Cs2MgH4 (I4/mmm)
functional: DFT-PBEsol
unit cell volume (Z = 2): 262.0 Å³

orthorhombic Fe2Co3Ni3 (Pmmm)
functional: DFT-PBE
unit-cell volume (8 atoms): 88.50 Å³
volume per atom: 11.06 Å³

monoclinic Rb2Ag2HfTe4 (C2/m)
functional: PET-OMat-S (machine-learned potential)
conventional cell volume: 588.2 Å³
number of atoms in the cell: 18

face-centered cubic Pd
functional: WC
cell volume V: 58.54 Å³
number of atoms in the cell: 4

CaMgO2 (Pmmn)
functional: rigid-ion Morse (force field)
cell volume V: 93.13 Å³
number of formula units Z: 2

Cu2CoSnSe4 (I-42m)
functional: DFT-PBEsol
unit cell volume (16 atoms): 348.4 Å³

cubic Cr4GeSe8 (F-43m)
functional: DFT-r2SCAN
unit cell volume (52 atoms): 1155 Å³
volume per atom: 22.21 Å³

monoclinic Ti4MoAl3 (Cm)
functional: DFT-PBEsol
volume of the unit cell (16 atoms): 252.4 Å³

Bi2SeTe2 (R3m)
functional: PET-MAD-S 1.6+D3(BJ) (machine-learned potential)
volume of the unit cell (hexagonal axes): 490.7 Å³
number of formula units Z: 3
volume per atom: 32.71 Å³

orthorhombic Ru2PtNi (Cmmm)
functional: PET-OMat-S (machine-learned potential)
volume of the unit cell (Z = 2): 109.0 Å³

rhombohedral Ca3FeRuO8 (R3m)
functional: DFT-r2SCAN
unit cell volume (hexagonal axes, Z = 3): 512.5 Å³

monoclinic W2O5 (P2/m)
functional: r²SCAN+U+rVV10
volume of the unit cell (Z = 2): 187.3 Å³